DFT results

At the DFT (r2SCAN) level, a (100)-oriented BaAu3Ge surface [P4/nmm] (outermost layer a half layer of Au, subsurface BaAuGe) shows a work function φ of 3.85 eV.
According to DFT (r2SCAN), a (311)-oriented full-Heusler Co2MnSb surface has a work function φ of 4.17 eV.
According to DFT (r2SCAN), a (10-10)-oriented GdNiZn surface [P-62m] (outermost layer a half layer of Zn, subsurface GdNiZn) has a work function φ of 3.53 eV.
According to DFT (r2SCAN), a (112)-oriented TaW3 surface [Immm] has a work function φ of 4.77 eV.
At the DFT (r2SCAN) level, the (10-10) surface of hcp Hf [P63/mmc] (ending in Hf over Hf) shows a work function φ of 3.88 eV. Experimentally, Hf (hcp, P63/mmc) has a work function of 3.9 eV (photoemission).
At the DFT (r2SCAN) level, a (001)-oriented ZrSiSe surface [P4/nmm] (outermost layer Se, subsurface Zr) shows a work function φ of 4.85 eV.
At the DFT (r2SCAN) level, a (11-20)-oriented Cu2HfGa surface [P63/mmc] shows a work function φ of 4.73 eV.
According to DFT (r2SCAN), a (311)-oriented Ti2NbTc surface [Fm-3m] has a work function φ of 3.53 eV.
At the PBEsol+SOC level, the (001) surface of Co2Ni [I41/amd] (10.3 Å film) shows a work function φ of 4.76 eV.
At the DFT (r2SCAN) level, a (10-12)-oriented Hf2TlN surface [P63/mmc] shows a work function φ of 3.86 eV.
According to DFT (r2SCAN), a (11-20)-oriented CoNiCu2 surface [R3m] (7.4 Å slab) has a work function φ of 4.35 eV.
At the DFT (r2SCAN) level, the (131) surface of Ta5B6 [Cmmm] (ending in B over TaB) shows a work function φ of 4.37 eV.
At the r2SCAN+rVV10 level, a (01-15)-oriented Sb2AsSe surface [R-3m] shows a work function φ of 4.28 eV.
According to r2SCAN+rVV10, a (101)-oriented BiIn2S4 surface [Imma] (outermost layer a half layer of In, subsurface In and 4 S) has a work function φ of 5.41 eV.
At the DFT (r2SCAN) level, the (110) surface of Li2BaMg10 [Fmmm] shows a work function φ of 3.18 eV.
At the optB86b-vdW level, a (100)-oriented Mg8Pd2Sn3 surface [Cmmm] (8.7 Å slab) shows a work function φ of 4.06 eV.